At the PBEsol level, MgFeNi2C (P4/mmm, #123) shows a cell volume V (Z = 1) of 52.98 Å³. According to rVV10, CoPbH3 (Cmcm) has a unit cell volume (20 atoms) of 234.5 Å³ and a volume per atom of 11.73 Å³. According to PBE, tetragonal PbTiO3 (P4mm, #99) has a cell volume V of 70.41 Å³, a number of atoms in the cell of 5 and a volume per atom of 14.08 Å³. At the PET-OMat-S (machine-learned potential) level, Ta2Nb4As3Bi3 (Cm) shows a unit cell volume of 494.6 Å³ and a number of formula units Z of 2. At the OFR2 level, CaAlSiN3 (Cc, #9) shows a volume of the conventional unit cell of 281.0 Å³, a number of formula units Z of 4 and a volume per atom of 11.71 Å³. At the rev-vdW-DF2 level, GeBi2Te4 (I-4m2, #119) shows a unit-cell volume of 469.1 Å³ and a number of atoms in the cell of 14. At the rev-vdW-DF2 level, FeGeO2 (P4/nmm, #129) (remark: not the ground state) shows a conventional cell volume (8 atoms) of 113.1 Å³. According to r2SCAN, Mg4Hf4Zr8N16H (I4mm) has a unit cell volume (Z = 2) of 748.4 Å³. At the PET-OMat-S (machine-learned potential) level, SiSn (Cm) shows a unit-cell volume of 665.5 Å³ and a number of formula units Z of 12. According to MACE-MPA-0 (machine-learned potential), HfTi3Al2C2 (P3m1, #156) has a volume of the unit cell of 116.8 Å³ and a number of formula units Z of 1. At the BEEF-vdW level, Mg2SiGe2 (Cm, #8) shows a unit-cell volume (20 atoms) of 433.2 Å³ and a volume per atom of 21.66 Å³. According to PET-OMAD-S (machine-learned potential), TaRuSb (F-43m, #216) has a unit cell volume (12 atoms) of 229.7 Å³ and a volume per atom of 19.14 Å³. At the SevenNet-0 (machine-learned potential) level, SrCaZr2O6 (Pmc21, #26) shows a cell volume V of 276.8 Å³, a number of formula units Z of 2 and a volume per atom of 13.84 Å³. At the SevenNet-l3i5 (machine-learned potential) level, Cu6GeGa (Pmm2) shows a unit cell volume of 101.3 Å³ and a number of atoms in the cell of 8. According to PBEsol, HfCr2AlC2 (P63/mmc) has a conventional cell volume (12 atoms) of 139.0 Å³. According to EAM (force field), NiCu7 (C2/m, #12) has a unit cell volume (Z = 2) of 188.3 Å³.